Simulation summary

When Li2BiSe2Br in P-3m1, no. 164 (pair: Br Se) is calculated with PET-MAD, in a cluster expansion on structures that the potential relaxed and DFT didn't (remark: or higher), the T for full site disorder (MLIP-based CE) is 4000 K. We ran PET-MAD, in a cluster expansion on structures that the potential relaxed and DFT didn't on Cs3K2ThP3 in C2/m, no. 12 (pair: Cs K) (remark: or higher) and found that its T for full site disorder (MLIP-based CE) is 4000 K.